{"compound": "CaCu2ZnGa", "space_group": "Imm2, orthorhombic", "method": "DFT (r2SCAN)", "Drude plasma frequency [eV]": 5.99, "v_F,rms [×10⁵ m/s]": 7.54, "ρλ [×10⁻¹⁶ Ω m²]": 11.1, "lowest free-carrier plasma energy [eV]": 5.42, "maximum plasma frequency [eV]": 6.46, "figure of merit ρλ along the optimal transport axis [×10⁻¹⁶ Ω m²]": 9.26}
{"compound": "SrCoTeO5", "space_group": "C2/c", "method": "r2SCAN+U", "principal EFG component V_zz at the Sr site [×10²¹ V/m²]": 12.5, "asymmetry parameter η of the Sr EFG tensor": 0.20, "absolute value of the nuclear quadrupole coupling constant of strontium [MHz]": 92.0, "highest ν_NQR(Sr) [MHz]": 15.3, "principal EFG component V_zz at the Co site [×10²¹ V/m²]": 4.34, "asymmetry parameter η of the Co EFG tensor": 0.24}